With r²SCAN+U+rVV10, we obtain for monoclinic thallium iron trichloride (C2/c) an electron mass (at 17° from [10−1]) of 14 m_e and an electron mass (at 9° from [101]) of 24 m_e.
With r²SCAN+rVV10, we obtain for monoclinic BaGeSiS₄ (P2₁/m) an electron mass (along b) of 0.48 m_e, an electron mass (at 32° from the normal to the ab plane) of 1.5 m_e and an electron mass (at 32° from a) of 2.5 m_e.
Calculations on monoclinic lutetium tungstate (C2/c) with r²SCAN yield an electron mass (at 3° from the normal to the bc plane) of 2.1 m_e, an electron mass (along b) of 3.9 m_e and an electron mass (at 3° from c) of 7.7 m_e.
Calculations on AuRhS2 (R-3m) with r²SCAN yield an electron mass (in the ab plane) of 0.45 m_e and an electron mass (along c) of 0.27 m_e.